Compound & Space group & Method & Remark & Total spin moment per formula unit [μB] \\
\hline
Hf2ZrTa3Fe6 & Cmmm, no. 65 & optB88-vdW & another spin order may be lower & 2.94 \\
ZrMnGaC & P-6m2 & PBEsol & another spin order may be lower & 1.28 \\
Ba2InO3Br & P6_3/mmc, no. 194 & r2SCAN & - & 0.00 \\
sodium cuprate(III) (NaCuO2) & Amm2, no. 38 & r2SCAN+U & - & 0.00 \\
YMn3Al3GaO12 & R-3, no. 148 & r2SCAN+rVV10 & not the ground state & 12.0 \\
Cu2RuO3 & C2/m, no. 12 & r2SCAN & the magnetic order is undecided & 0.97 \\
Hf6MoCo5 & Immm & r2SCAN & another spin order may be lower & 3.52 \\
dithorium trisulfide (Th2S3) & Pnma, no. 62 & r2SCAN+D4 & - & 0.3 \\